DFT results

| compound | symmetry | system | theory | remark | result |
|---|---|---|---|---|---|
| Zn2Mg3Se5 | I-4m2, no. 119 | +3% uniaxial strain along [110] | optB88-vdW | - | atomic volume 25.6 Å³ per atom |
| monoclinic TaSb2(20-1)/rhombohedral Ga2O3(01-12) interface | - | - | r2SCAN+rVV10 | - | minimum interfacial distance 2.06 angstrom; interface dipole potential 0.26 eV |
| hexagonal Ru(0001) on trigonal La2O2Se(0001) | - | - | r2SCAN+rVV10 with HSE06 band edges | this method failed a lab check: a barrier's change between two metals on one substrate | n-type Schottky barrier 1.50 eV; p-type Schottky barrier 1.77 eV |
| SrSb2O6 | P63/mcm, no. 193 | at 600 K | r2SCAN | - | ω at 50% κph accumulation (100 nm grains) 85 cm⁻¹; ω at 90% κph accumulation (100 nm grains) 301 cm⁻¹ |
| TiRb3Cl6 | C2/c, no. 15 | - | r2SCAN+U+rVV10 | - | magnetization M 0.10 μ_B/atom |
| ZrSnGe | Cmcm | - | r2SCAN | - | Vzz(Zr) 1.03 ×10²¹ V/m²; EFG asymmetry parameter η at the Zr site 0.73; unsigned quadrupole coupling constant (QCC) of Zr 4.37 MHz; highest NQR transition frequency for Zr 1.21 MHz; Vzz(Sn) -13.2 ×10²¹ V/m²; EFG asymmetry parameter η at the Sn site 0.06 |
| SrHo2O4 | Pnma | - | r2SCAN | - | average Sr Bader charge 1.57 e; average Ho Bader charge 2.14 e; average O Bader charge -1.46 e |
| Nd2Ca2O3N | R-3m, no. 166 | - | r2SCAN | 4f moments left out | magnetization M 0.00 μ_B/atom |
| hexagonal MoC(10-10)/rhombohedral NaYS2(10-14) interface | - | - | r2SCAN+rVV10 | this method failed a lab check: work of separation | work of separation per unit area 1.14 J m-2 |
| Ru4La4Si3Ge | I4mm, no. 107 | at 0.5 GPa | r2SCAN+SOC | - | density of electronic states g(E) within roughly 0.4 eV on either side of the Fermi level 0.656 states/eV per atom |
| VRb4F6 | R-3c, no. 167 | - | r2SCAN+U | - | 4p orbital population per Rb atom (occupied states) 6.0; band center ε_4p − E_VBM of occupied Rb states -11.87 eV; 3d orbital population per V atom (occupied states) 3.4; band center ε_3d − E_VBM of occupied V states -0.76 eV; 2p orbital population per F atom (occupied states) 5.7; band center ε_2p − E_VBM of occupied F states -5.41 eV |
| ZrHf3O8 | I-42m, no. 121 | - | HSE06 | - | calculated minimum direct energy gap 6.19 eV; calculated electronic band gap Eg with SOC included 6.16 eV |